[r2SCAN+U+rVV10] potassium cobalt molybdenum chloride KCoMoCl₆ (C2, #5): cell volume (18 atoms) = 477.2 Å³
[revPBE] 2H-ZnS: unit cell volume (4 atoms) = 83.03 Å³
[MACE-MPA-0 (machine-learned potential)] ZrPtIn (P-62m): cell volume (Z = 3) = 179.2 Å³
[MS2] tetragonal CeC2 (I4/mmm): unit cell volume (6 atoms) = 91.74 Å³, volume per atom = 15.29 Å³
[DFT (PBEsol)] SrCaAsI (R3m, #160): cell volume (hexagonal axes) = 387.4 Å³, number of atoms in the cell = 12
[DFT (PBEsol)] cadmium zinc scandium oxide CdZn₂Sc₂O₆ (R3m, #160): volume of the unit cell (hexagonal axes) = 423.1 Å³, number of formula units Z = 3, volume per atom = 12.82 Å³
[DFT (PBEsol)] strontium molybdenum fluoride SrMoF₆ (R3̄, #148): volume of the unit cell (hexagonal axes, 24 atoms) = 492.7 Å³
[PET-MAD-S 1.6 (machine-learned potential)] Ag₂CuGeSe₂Te₂ (P1, #1): unit cell volume = 435.0 Å³, number of atoms in the cell = 16
[r2SCAN+D3(BJ)-ATM] trigonal Li₂ZrF₆: cell volume V (Z = 1) = 97.52 Å³, volume per atom = 10.84 Å³
[DFT (PBEsol)] HCdOCl (P6₃mc, #186): conventional cell volume = 118.3 Å³, number of atoms in the cell = 8
[HSEsol] Ba3Al2As4 (Pnma): unit cell volume = 1025 Å³, number of atoms in the cell = 36
[r2SCAN meta-GGA] Pb₅S₂I₆ (C2/m, #12): cell volume V (26 atoms) = 973.4 Å³
[r2SCAN+rVV10] Ba2P7Br (P21/m): volume of the unit cell = 512.4 Å³, number of formula units Z = 2
[HSE06 hybrid DFT] intermetallic YIn₂Al (P4/mmm, #123): volume of the conventional unit cell (4 atoms) = 91.06 Å³
[r2SCAN meta-GGA] ZnO (F-43m): unit-cell volume = 95.01 Å³, number of formula units Z = 4, volume per atom = 11.88 Å³
[r2SCAN meta-GGA] Pb2Mg2SeSTe2 (Pm): unit-cell volume = 218.0 Å³, number of atoms in the cell = 8, volume per atom = 27.25 Å³
[r2SCAN meta-GGA] cesium potassium aluminum fluoride Cs₂KAl₃F₁₂ (R3̄m, #166): cell volume V (hexagonal axes, 54 atoms) = 812.2 Å³
[DFT (PBEsol)] intermetallic FeGaAl (I4mm, #107): unit cell volume = 76.17 Å³, number of atoms in the cell = 6
[DFT (PBEsol)] Ta2Fe2BiSb (P-4m2): conventional cell volume (Z = 1) = 105.2 Å³, volume per atom = 17.53 Å³
[r2SCAN+rVV10] Zr₂AsSe₂ (R3̄m, #166): conventional cell volume (hexagonal axes) = 349.5 Å³, number of formula units Z = 3
[PBE+D3] calcium magnesium fluoride CaMgF₄ (Cmmm, #65): cell volume V = 166.4 Å³, number of atoms in the cell = 12
[r2SCAN+rVV10] lanthanum nickel antimonide LaNiSb₂ (P4/nmm, #129): volume of the conventional unit cell (Z = 2) = 194.2 Å³
[DFT (PBEsol)] W: unit cell volume = 31.62 Å³, number of atoms in the cell = 2
[r2SCAN+rVV10] intermetallic Ta₂Ru₄CdSn (P4/mmm, #123): unit cell volume (8 atoms) = 125.0 Å³, volume per atom = 15.63 Å³
[r2SCAN meta-GGA] Li₂GeO₃ (P2₁/c, #14): unit-cell volume (24 atoms) = 263.8 Å³
[DFT (PBE)] HfWV2Si4 (Pm): unit cell volume = 116.7 Å³, number of atoms in the cell = 8
[r2SCAN+rVV10] Ga2Te5 (Cmc21): unit cell volume = 907.7 Å³, number of atoms in the cell = 28, volume per atom = 32.42 Å³
[r2SCAN meta-GGA] Si (P3₁21, #152): volume of the unit cell (18 atoms) = 371.3 Å³
[optB88-vdW] SbTeI (P2₁/c, #14): cell volume V (Z = 4) = 464.7 Å³, volume per atom = 38.72 Å³
[SevenNet-0 (machine-learned potential)] Bi₄TeSe (P3̄m1, #164): volume of the conventional unit cell = 415.6 Å³, number of formula units Z = 2
[PET-OMAD-S (machine-learned potential)] TaNbBi2 (Imm2): volume of the unit cell (8 atoms) = 179.3 Å³, volume per atom = 22.41 Å³
[GFN1-xTB (tight binding)] NbSi4GeC4 (Cm): volume of the conventional unit cell = 270.1 Å³, number of atoms in the cell = 20